crystal & symmetry & system & method & remark & result \\
\hline
MgAuInSe₃ & P1 & - & r2SCAN+rVV10 & - & total magnetic moment per atom 0.00 μ_B/atom \\
VCr₂Ru & F-43m & - & DFT (r2SCAN) & - & DOS(E_F) 0.87 per eV per atom \\
PbP₇ & P2₁/c & - & r2SCAN with spin–orbit coupling & The undoped crystal's own electrons and holes change the coefficient by 10 μV/K or more up to 10¹⁸ per cm³ at 900 K, and the second set's often at heavier doping and lower temperature too. Those values hang on the gap, and on giving electrons and holes the same relaxation time. r2SCAN usually makes a gap too narrow. HSE06 gives these bands a gap of 1.21 eV & S (undoped, highest-σ direction, 600 K) 715 μV/K; S (undoped, highest-σ direction, 900 K) 543 μV/K; Seebeck coefficient S of the undoped material at 600 K along the axis of second-highest conductivity -187 μV/K; Seebeck coefficient S of the undoped material at 900 K along the axis of second-highest conductivity -108 μV/K; intrinsic S at T = 600 K along the principal axis with the smallest σ -327 μV/K; intrinsic S at T = 900 K along the principal axis with the smallest σ -269 μV/K \\
monoclinic HfO2 & P21/c & Mg on Hf's site & hybrid DFT (HSE06) & - & metastable (-/0) CTL above the VBM 1.61 eV; metastable (-/0) CTL below the CBM 4.08 eV; metastable (2-/-) CTL above the VBM 1.03 eV; metastable (2-/-) CTL below the CBM 4.66 eV \\
CoGa₂ & Fddd & - & MACE-MPA-0 (machine-learned potential) & - & heat of formation -0.27 eV atom⁻¹ \\
LiSrSb & Pnma & n-type conduction & r2SCAN with spin–orbit coupling & The undoped crystal's own electrons and holes change the coefficient by 10 μV/K or more up to 10¹⁸ per cm³ at 900 K, and the second set's often at heavier doping and lower temperature too. Those values hang on the gap, and on giving electrons and holes the same relaxation time. r2SCAN usually makes a gap too narrow. HSE06 gives these bands a gap of 1.01 eV & Seebeck coefficient at 900 K and a carrier concentration of 1e+18 cm⁻³ -566 μV/K; Seebeck coefficient at 900 K and a carrier concentration of 1e+19 cm⁻³ -447 μV/K; Seebeck coefficient at 900 K and a carrier concentration of 1e+20 cm⁻³ -260 μV/K; Seebeck coefficient at 900 K and a carrier concentration of 1e+21 cm⁻³ -105 μV/K \\
MgTiN₂ & R-3m & - & hybrid DFT (HSE06) & - & high-frequency dielectric constant ε_∞ 8.58; RI 2.93; birefringence magnitude 0.636; below-bandgap Fresnel reflectance 0.241; electronic polarizability 6.68 Å³ per formula unit \\
MoTe₄Br & P-1 & p-type transport & HSE06 with spin–orbit coupling & - & Seebeck coefficient at 900 K and a carrier concentration of 1e+18 cm⁻³ 672 μV/K; Seebeck coefficient at 900 K and a carrier concentration of 1e+19 cm⁻³ 509 μV/K; Seebeck coefficient at 900 K and a carrier concentration of 1e+20 cm⁻³ 312 μV/K; Seebeck coefficient at 900 K and a carrier concentration of 1e+21 cm⁻³ 122 μV/K \\
VMo₂Cr & P4/nmm & - & DFT (r2SCAN) & - & highest magnetic moment on any atom 2.01 Bohr magnetons; saturation magnetisation μ_0M_s 0.00 T; absolute DOS spin polarization at E_F 0.00 %; energetic preference for ferromagnetism over the lowest-lying alternative ordering -107 meV per magnetic atom \\
orthorhombic ZnSiN₂ & Pna2₁ & - & hybrid DFT (HSE06) & - & theoretical electronic band gap 4.86 eV \\
C₁₀H₈MnN₆O₄S₂ & P-1 & - & r2SCAN+rVV10 & - & hole mass 7° off the c-axis 11 m_e; hole effective mass at 20° from the normal to the bc plane 28 m_e; hole effective mass at 8° from the normal to the ac plane 44 m_e \\
KYS2 & R-3m & - & r2SCAN+rVV10 & - & heat of formation -2.21 eV atom⁻¹ \\
MoRhCu₂ & P4/mmm & lattice parameters set to TiRhCu₂ values & SG4 & - & theoretical electronic band gap 0.00 eV \\
SrCaMn₂O₆ & Cmmm & - & r2SCAN+U shifted to the HSE06 gap & - & theoretical E_onset − E_g 0.40 eV; E_onset (direct absorption, α = 10/μm) 2.56 eV; direct contribution to the absorption coefficient at 589 nm 0.00 per μm; ideal solar conversion efficiency of a 0.5 micron thick PV cell without phonon-assisted absorption 11.8 % \\
Ti₂Ni₉Sn & P4/mmm & - & DFT (r2SCAN) & - & minimum Ni–Ni interatomic distance 2.51 Å; shortest Ti–Ni distance 2.51 Å; shortest Ni–Sn distance 2.56 Å \\
Hf3Mo2Zn & Cmmm & - & DFT (r2SCAN) & - & product of resistivity and electron mean free path along the least favourable axis 14.6 ×10⁻¹⁶ Ω m² \\
BaSb₂Te₆Se₄ & C222₁ & treated as non-magnetic & DFT (r2SCAN) & - & mass per unit volume 5.03 g cm⁻³; cohesive energy E_c 2.69 eV atom⁻¹ \\
WMo₃Se₂S₆ & P-6m2 & - & r2SCAN and r2SCAN+rVV10 & signs depend on the cell's orientation & ionic contribution to the electro-optic coefficient r22 -0.02 pm/V \\
KNiIrBr6 & P312 & - & r2SCAN+U+rVV10 & - & saturation magnetisation μ_0M_s 0.088 T \\
ZrSiO₄ & I4₁/amd & aluminum dopant on a silicon site complexed with a phosphorus dopant on a silicon site (Al_Si–P_Si) & hybrid DFT (HSE06) & - & total spin moment for q = +1 1 Bohr magnetons; total spin moment for q = 0 0 Bohr magnetons; total spin moment for q = -2 0 Bohr magnetons \\
Sc₃CoIn₂ & P4/mmm & - & PET-OMat-S (machine-learned potential) & - & lowest optical phonon frequency at Γ (imaginary shown as negative) 74.21 cm-1 \\
V₃FeAl₂C₂ & P3m1 & under biaxial strain of +2% in the (0001) plane & DFT (r2SCAN) & - & volume per atom 11.9 A^3/atom \\
cubic ZnS & - & carbon dopant on a sulfur site (C_S), under the most favorable growth conditions for the defect & r2SCAN with HSE06 band edges & - & E_f(q = -2, E_F = E_VBM) 7.49 eV \\
Ra₂LaCu₂CoO₇ & Pmmm & - & r2SCAN+U & One compound that might be among its lowest competing phases, Ra8Co7O21 (structure by analogy, space group Fdd2, with 72 atoms in its primitive cell), went uncalculated, so the energy above the hull may be too low & ΔE_hull 29 meV per atom \\